Computed values

## orthorhombic ScCuBe₄ (space group Cmmm)
DFT-r2SCAN results
conventional cell volume: 131.5 Å³
number of atoms in the cell: 12
volume per atom: 10.96 Å³

## LaFe4Sb12 (space group Im-3)
DFT-r2SCAN results
conventional cell volume: 772.1 Å³
number of formula units Z: 2

## monoclinic InGa₃P₂As₂ (space group Pm)
DFT-PBEsol results
conventional cell volume: 180.7 Å³
number of formula units Z: 1

## monoclinic HfZr₂O₆ (space group Cm)
MACE-MPA-0 (machine-learned potential) results
conventional cell volume (Z = 2): 254.7 Å³
volume per atom: 14.15 Å³

## full-Heusler NbFe₂Al (space group Fm3̄m)
SevenNet-l3i5 (machine-learned potential) results
conventional cell volume (16 atoms): 208.1 Å³

## orthorhombic ZrSn₂O₆ (space group Cmmm)
DFT-PBEsol results
conventional cell volume (36 atoms): 446.0 Å³

## trigonal TaSnSSe₃ (space group P3m1)
rVV10 results
conventional cell volume (6 atoms): 142.4 Å³

## ZnCdSn2O6 (space group R3)
MACE-MPA-0 (machine-learned potential) results
conventional cell volume (hexagonal axes): 379.7 Å³
number of formula units Z: 3

## tetragonal Cs₂MoOBr₅ (space group I4mm)
DFT-PBEsol results
conventional cell volume (18 atoms): 591.9 Å³

## monoclinic In₅P₂As₃ (space group C2)
DFT-PBEsol results
conventional cell volume: 540.6 Å³
number of formula units Z: 2
volume per atom: 27.03 Å³

## trigonal Y₂NF₂ (space group P3̄m1)
r²SCAN+rVV10 results
conventional cell volume: 69.20 Å³
number of formula units Z: 1

## cubic Mn₃GaN (space group Pm3̄m)
SevenNet-0 (machine-learned potential) results
conventional cell volume: 53.98 Å³
number of formula units Z: 1
volume per atom: 10.80 Å³